Calculated properties

orthorhombic TaMoAsP (space group Imm2), uniaxial strain ε = +0.75% along [100] by PBEsol+DMFT -> electronic heat capacity coefficient 3.648 mJ/(mol K²)
triclinic BaMoF6 (space group P-1) by r2SCAN+U -> entropy of lattice vibrations at 50 K 23.2 J/(mol K), entropy of lattice vibrations at 100 K 72.8 J/(mol K), entropy of lattice vibrations at 200 K 158.4 J/(mol K), entropy of lattice vibrations at 298 K 221.6 J/(mol K), entropy of lattice vibrations at 600 K 348.8 J/(mol K), entropy of lattice vibrations at 1000 K 448.0 J/(mol K)
tetragonal TaVTi4Ga2 (space group I4/mmm), (001) biaxial strain, ε = -1% by PBEsol+DMFT -> electronic heat capacity coefficient 59.816 mJ/(mol K²)
Y3RhPt2GaSn2 (space group Amm2) by r2SCAN meta-GGA -> energy above the convex hull 10 meV/atom, atomisation energy per atom 5.40 eV atom⁻¹, DOS at EF 0.46 per eV per atom, γ_bare 9.72 mJ/(mol K²), volumetric mass density 9.51 g/cm3, ΔHf (incl. SOC) -1.113 eV atom⁻¹
orthorhombic Co2Pt6Ni (space group Fmmm) by PBEsol+DMFT -> electronic heat capacity coefficient 136.89 mJ/(mol K²)
monoclinic Ba7PtAu4 (space group Cm) by r2SCAN meta-GGA -> energy above the convex hull 21 meV/atom, atomisation energy per atom 3.50 eV atom⁻¹, DOS at EF 0.64 per eV per atom, γ_bare 18.0 mJ/(mol K²), volumetric mass density 6.80 g/cm3, ΔHf (incl. SOC) -0.679 eV atom⁻¹
monoclinic V2Mo (space group C2/m) by r2SCAN meta-GGA -> energy above the convex hull 18 meV/atom, atomisation energy per atom 5.08 eV atom⁻¹, DOS at EF 1.04 per eV per atom, γ_bare 7.35 mJ/(mol K²), volumetric mass density 7.84 g/cm3
orthorhombic Ca2Co2SiN (space group Immm), (010) biaxial strain, ε = -1% by PBEsol+DMFT -> electronic heat capacity coefficient 11.106 mJ/(mol K²)